DFT results

Eu2Ag2Al (Immm) was studied in hybrid DFT (HSE06), where its formation enthalpy equals -0.29 eV atom⁻¹. Within DFT (r2SCAN), Fe5Ni4 (I4/mmm) is found to have a N(E_F) of 0.43 per eV per atom. HfZrBiAs (P-3m1) was studied in DFT (r2SCAN), where its number of electrons in occupied 5d states per Hf atom equals 3.1, its E_F-referenced center of mass of the occupied Hf 5d partial DOS equals -2.83 eV, its number of electrons in occupied 4d states per Zr atom equals 3.1, its E_F-referenced center of mass of the occupied Zr 4d partial DOS equals -2.59 eV, its number of electrons in occupied 6s states per Bi atom equals 1.6 and its E_F-referenced center of mass of the occupied Bi 6s partial DOS equals -11.34 eV. Within r²SCAN with spin-orbit coupling in second variation, iron carbide (Fe6C) (No. 162) is found to have an orbital magnetic moment of the most magnetic atom (r2SCAN) of 0.065 Bohr magnetons.